{"formula": "MoP2 (molybdenum diphosphide)", "sg": "Cmc21", "xc": "DFT-r2SCAN", "conventional cell volume [Å³]": 177.1, "number of formula units Z": 4, "volume per atom [Å³]": 14.76}
{"formula": "La2CdSi", "sg": "Fm-3m", "xc": "r2SCAN+D3(BJ)", "conventional cell volume [Å³]": 431.1, "number of atoms in the cell": 16}